First-principles data

When the copper interstitial ($\mathrm{Cu_{i}}$) in monoclinic Li$_4$O$_5$Se (C2/c, monoclinic) is calculated with HSE06 (remark: further charges may be stable), the (+/-) CTL above the VBM is 3.65 eV and the (+/-) CTL below the CBM is 1.16 eV.

We ran r2SCAN with HSE06 band edges on a lanthanum atom occupying a strontium lattice site (LaSr) in cubic O$_3$SrTi (remark: further charges may be stable; The perfect crystal gains by a distortion that a defect or a carrier set off in another calculation, so it is probably unstable at 0 K, and these numbers are for the undistorted form) and found that its (+/0) CTL above the VBM is 3.34 eV and its (+/0) CTL below the CBM is 0.00 eV.